Simulation summary

Formula  Symmetry  Functional  Result
GeSi2  Imm2  PET-OMAD-S (machine-learned potential)  unit cell volume 249.5 Å³; number of atoms in the cell 12
Pb<sub>3</sub>CdSe<sub>3</sub>Te  R3m  GGA-PBEsol  unit cell volume (hexagonal axes) 669.2 Å³; number of formula units Z 3; volume per atom 27.88 Å³
Y<sub>2</sub>InP  R-3m  SevenNet-l3i5 (machine-learned potential)  unit cell volume (hexagonal axes) 312.5 Å³; number of atoms in the cell 12
Sc<sub>3</sub>Al<sub>2</sub>BN<sub>6</sub>  P3m1  PET-MAD-S 1.6 (machine-learned potential)  unit cell volume 140.9 Å³; number of formula units Z 1; volume per atom 11.74 Å³
ScNiGe  Pnma  PET-OMat-S (machine-learned potential)  unit cell volume 188.0 Å³; number of formula units Z 4; volume per atom 15.67 Å³
Ta2MoO8  Cmm2  PET-MAD-S 1.6 (machine-learned potential)  unit cell volume (Z = 2) 304.2 Å³; volume per atom 13.83 Å³
KTeF<sub>5</sub>  Pbcm  r²SCAN  unit cell volume 485.0 Å³; number of formula units Z 4
Ag<sub>10</sub>PtAu  Fmmm  r2SCAN+rVV10  unit cell volume (Z = 4) 803.4 Å³
CdHgZn<sub>8</sub>Se<sub>6</sub>Te<sub>4</sub>  C2  GGA-PBEsol  unit cell volume (40 atoms) 1024 Å³
Cu<sub>2</sub>CdSiS<sub>4</sub>  Pmn2<sub>1</sub>  LDA  unit cell volume 289.4 Å³; number of formula units Z 2
Ni<sub>2</sub>AgSn  Fm-3m  LDA  unit cell volume (16 atoms) 220.0 Å³; volume per atom 13.75 Å³
ordered Si<sub>2.5</sub>Ge<sub>0.5</sub>C<sub>2</sub>  I-4  PET-MAD-S 1.6 (machine-learned potential)  unit cell volume 239.7 Å³; number of atoms in the cell 20
Pb  Fm-3m  r²SCAN  unit cell volume (4 atoms) 124.6 Å³
wurtzite InSb  P63mc  GGA-PBE  unit cell volume (Z = 2) 146.1 Å³
Ca2Sb2O7  P-1  PET-OMat-S (machine-learned potential)  unit cell volume (22 atoms) 341.5 Å³
Ag<sub>5</sub>H<sub>3</sub>F<sub>2</sub>  C2/m  rev-vdW-DF2  unit cell volume 244.8 Å³; number of formula units Z 2
TlAlF4  I4/mcm  HSE  unit cell volume (Z = 4) 342.5 Å³
CaMgGa<sub>2</sub>Al  I-4m2  GGA-PBEsol  unit cell volume (Z = 2) 205.7 Å³; volume per atom 20.57 Å³
ScVO<sub>3</sub>  Pnma  r2SCAN+U  unit cell volume (20 atoms) 206.6 Å³
B<sub>2</sub>Al<sub>5</sub>As<sub>4</sub>Sb<sub>3</sub>  R3m  PET-OMat-S (machine-learned potential)  unit cell volume (hexagonal axes) 977.4 Å³; number of formula units Z 3
MgRh<sub>2</sub>Ge  Pnma  r²SCAN  unit cell volume 239.8 Å³; number of formula units Z 4
MgBeMn4Se6  P3m1  GGA-PBEsol  unit cell volume (12 atoms) 282.6 Å³
Ti<sub>3</sub>NbSi<sub>8</sub>  Amm2  BLYP  unit cell volume 373.7 Å³; number of atoms in the cell 24
BaSrNi<sub>2</sub>Zn<sub>2</sub>Si<sub>4</sub>  C222  r²SCAN  unit cell volume 363.5 Å³; number of atoms in the cell 20; volume per atom 18.18 Å³